Simulation summary

Q: What does r2SCAN+D3(BJ) give for Zr<sub>2</sub>NbSnS<sub>6</sub>Te<sub>2</sub> (space group Cm)?
A: The unit cell volume (Z = 2) is 587.7 Å³.

Task: estimate the OFR2 result for Hf<sub>5</sub>Ta (space group P-62m).
Answer: unit cell volume (6 atoms) 126.5 Å³

Task: estimate the MACE-MPA-0 (machine-learned potential) result for B2 AuMg (space group Pm-3m).
Answer: unit cell volume 35.99 Å³ and number of formula units Z 1

Q: What does r2SCAN meta-GGA give for MnPt (space group Pm-3m)?
A: The unit cell volume (Z = 16) is 474.2 Å³.

Q: What does GGA-PBE give for Cs<sub>2</sub>ZrF<sub>4</sub>Cl<sub>2</sub> (space group P4/mmm) (remark: doubtful)?
A: The unit cell volume is 248.5 Å³ and the number of formula units Z is 1.

Q: What does r2SCAN+rVV10 give for Pb(OH)<sub>2</sub> (space group Cmc2<sub>1</sub>)?
A: The unit cell volume is 234.6 Å³, the number of formula units Z is 4 and the volume per atom is 11.73 Å³.

Q: What does optB88-vdW give for Zr<sub>3</sub>Se<sub>2</sub>Te<sub>4</sub> (space group P-3m1)?
A: The unit cell volume is 268.1 Å³ and the number of atoms in the cell is 9.

Q: What does r2SCAN meta-GGA give for Rb<sub>3</sub>La<sub>2</sub>Ta<sub>3</sub>O<sub>12</sub> (space group R-3m)?
A: The unit cell volume (hexagonal axes) is 871.2 Å³ and the number of atoms in the cell is 60.